a-Sb25Ge10Se55Te10 by r2SCAN+rVV10 (remark: a learned potential made the glass) -> vibrational contribution to the entropy at room temperature 5.32 k_B per atom, zero-point energy per atom 23.3 meV per atom